Computed values

r2SCAN+D3(BJ)-ATM gives H6KLuRu (F-43m) a softest optical mode frequency at q = 0 (negative if unstable) of 88.62 cm⁻¹, an average ε_∞ of 4.876, a directionally averaged long-wavelength refractive index of 2.208 and a Δn (n_e − n_o) of 0.000.

r2SCAN meta-GGA predicts that Ti4Ni2Al5 (P2/m) has a d_NN(Ni–Ni) of 2.42 angstrom, a shortest Ti–Ni distance of 2.46 angstrom, a shortest Ni–Al distance of 2.54 angstrom and a d_NN(Al–Al) of 2.67 angstrom.

r2SCAN (on a learned potential's structures, which DFT didn't relax again where its forces were small, with any size correction from that potential's own relaxations) gives LaSnSbO6 (P312) (remark: here with no correction for the supercell's size) a diffusion barrier of interstitial copper along the most favourable path of 0.326 eV.

r2SCAN meta-GGA predicts that Cu2P2Sn (P-3m1) has a N(E_F) with SOC of 0.42 per eV per atom.

r2SCAN meta-GGA predicts that Ca2Ga4Ir3Ru (P-4m2) has a modulus of the ruthenium nuclear quadrupole coupling e²Qq/h of 84.6 MHz and a highest-frequency Ru NQR line of 25.4 MHz.

HSE06 hybrid DFT gives Pm on La's site in La5O2NS4 (C2/m) (site 4i at 0.08 0 0.59) (remark: 4f levels left out) a transition level ε(+/0) measured from the VBM of 0.12 eV and a transition level ε(+/0) measured down from the CBM of 2.15 eV.

r2SCAN meta-GGA predicts that the (111) surface of Li3Au (Fm-3m) (ending in half a plane of Li over Li and Au) has a specific surface energy of 0.64 J/m2.

DFT (PBEsol) predicts that CdCl4Cu2 (P-42m) has a volume of 22.7 Å³/atom.

r2SCAN meta-GGA gives TlTm(SO4)2 (C2/m) (remark: 4f levels left out) a convex hull distance ΔE_hull of 0.0 meV/atom, a density of 4.69 g cm⁻³ and a heat of formation with spin-orbit effects included of -2.058 eV/atom.

HSE06 hybrid DFT gives a native O interstitial (O_{i}) in Bi4O11V2 (P-1) a transition level ε(+/0) measured from the VBM of 0.92 eV, a transition level ε(+/0) measured down from the CBM of 2.38 eV, a transition level ε(0/2-) measured from the VBM of 1.16 eV and a transition level ε(0/2-) measured down from the CBM of 2.15 eV.

r2SCAN meta-GGA gives F6NaPbSc (P-31c) a V_zz(Sc) of 1.01 ×10²¹ V/m², a quadrupole asymmetry parameter for scandium of 0.00, a modulus of the scandium nuclear quadrupole coupling e²Qq/h of 5.38 MHz, a highest-frequency Sc NQR line of 1.15 MHz, a V_zz(F) of 3.70 ×10²¹ V/m² and a quadrupole asymmetry parameter for fluorine of 0.57.

r2SCAN+rVV10 predicts that the TaS2/BiOBr monolayer junction has an unrelaxed W_sep of 0.229 J/m2, an interlayer distance of 3.34 angstrom, a WF of the contact of 6.13 eV and a vacuum level shift on adding the 2D layer of -0.0886 eV.

r2SCAN meta-GGA gives MgPd2Sr2Zn (Ibam) an average Bader volume of Sr of 22.2 Å³, an average Bader volume of Mg of 7.5 Å³, an average Bader volume of Pd of 38.6 Å³ and an average Bader volume of Zn of 17.8 Å³.

r2SCAN meta-GGA predicts that Mg4Pd7Si6 (Im-3m) has a V_zz(Mg) of 2.45 ×10²¹ V/m², a quadrupole asymmetry parameter for magnesium of 0.00, a modulus of the magnesium nuclear quadrupole coupling e²Qq/h of 11.8 MHz, a highest-frequency Mg NQR line of 3.54 MHz, a V_zz(Si) of -0.15 ×10²¹ V/m² and a quadrupole asymmetry parameter for silicon of 0.00.

r2SCAN meta-GGA predicts that AsLaPt3 (I4mm) has a modulus of the arsenic nuclear quadrupole coupling e²Qq/h of 11.2 MHz and a highest-frequency As NQR line of 5.60 MHz.

r2SCAN meta-GGA gives La14ScSn (P4/mmm) an average Bader volume of La of 35.0 Å³, an average Bader volume of Sc of 27.1 Å³ and an average Bader volume of Sn of 42.5 Å³.

r2SCAN+rVV10 shifted to the HSE06 gap gives Cl2H6N2Pb (C2/m) an index of refraction at 589 nm for light polarized 45° from the c-axis of 1.73, a real part of the refractive index at 589 nm with the electric field 41° off the a axis of 1.82 and a n_b(589 nm) of 1.84.

r2SCAN meta-GGA gives H8Li2Mg3 (Cmce) an electron effective mass along a of 0.40 m₀, an electron mass parallel to the c-axis of 0.43 m₀ and a m_e* along b of 1.6 m₀.

r2SCAN with spin–orbit coupling predicts that holes in C12H10Br4Hg2N4 (P-1) (remark: The holes are so heavy that they may hop rather than move in bands, which the calculation assumes) has a Seebeck coefficient at 600 K and a carrier concentration of 1e+18 cm⁻³ of 755 μV/K, a Seebeck coefficient at 600 K and a carrier concentration of 1e+19 cm⁻³ of 557 μV/K, a Seebeck coefficient at 600 K and a carrier concentration of 1e+20 cm⁻³ of 359 μV/K and a Seebeck coefficient at 600 K and a carrier concentration of 1e+21 cm⁻³ of 162 μV/K.

r2SCAN meta-GGA predicts that AuBa2Ga3Pd4 (P-4m2) has a shear modulus of elasticity of 16.8 GPa, a Young's modulus of elasticity of 47.2 GPa, a transverse contraction ratio of 0.40, a density of 8.53 g cm⁻³, a bulk modulus of 79.4 GPa and an elastic anisotropy (universal index) of 0.60.

HSE06 with spin–orbit coupling predicts that holes in RuSi2 (Cmce) has a highest power factor normalised by the relaxation time at room temperature with a Seebeck coefficient of magnitude no less than 100 microvolts per K of 1.7 ×10¹⁰ W/(m K² s).

r2SCAN meta-GGA predicts that Sc3SnCN (P-3m1) has a V_zz(Sn) of -37.2 ×10²¹ V/m², a quadrupole asymmetry parameter for tin of 0.00, a V_zz(C) of 0.21 ×10²¹ V/m², a quadrupole asymmetry parameter for carbon of 0.00, a V_zz(N) of 0.13 ×10²¹ V/m² and a quadrupole asymmetry parameter for nitrogen of 0.00.

r2SCAN meta-GGA predicts that NiZn3Zr2 (P63/mmc) has a lightness (L*) of 78, a colour parameter a* of 3, a yellowness (b*) of 3 and a C*_ab of 4.

r2SCAN+rVV10 predicts that 1T-PtSe2 (P-3m1) has a dν/dP of the highest-wavenumber mode of -1.8 cm-1/GPa, a mode Grüneisen parameter γ(ω_max) of -0.17, a minimum Grüneisen coefficient of vibrational modes with wavenumbers of at least 50 cm-1 of -0.18 and a B of 21 GPa.

r2SCAN+U predicts that Mg2MoO6W (P1) has a convex hull distance ΔE_hull of 59 meV/atom and a density of 6.39 g cm⁻³.

r2SCAN meta-GGA predicts that Al6IrSr (P4/mmm) has a lightness (L*) of 74, a colour parameter a* of 2, a yellowness (b*) of -2 and a C*_ab of 3.

HSE06 hybrid DFT gives Cl6HgIrRb (P312) a calculated bandgap energy of 3.38 eV.

HSE06 with spin–orbit coupling predicts that hole transport in BaMgO2 (P3121) (remark: The holes are so heavy that they may hop rather than move in bands, which the calculation assumes) has a Seebeck coefficient at 900 K and a carrier concentration of 1e+18 cm⁻³ of 866 μV/K, a Seebeck coefficient at 900 K and a carrier concentration of 1e+19 cm⁻³ of 668 μV/K, a Seebeck coefficient at 900 K and a carrier concentration of 1e+20 cm⁻³ of 470 μV/K and a Seebeck coefficient at 900 K and a carrier concentration of 1e+21 cm⁻³ of 272 μV/K.

r2SCAN meta-GGA gives Ga4KPt3 (P4/mmm) a volume of 19.1 Å³/atom.

DFT-LDA gives CsO3Ru (R-3m) a near-Fermi-level density of states (DOS, window half-width ≈ 0.2 eV) of 0.454 states/eV per atom.

DFT (PBEsol) predicts that K5RbAu2Br4 (C2) has an average ε_∞ of 3.029 and a directionally averaged long-wavelength refractive index of 1.740.

HSE06 hybrid DFT predicts that SrCr2O4 (P21/m) has a calculated bandgap energy of 4.02 eV.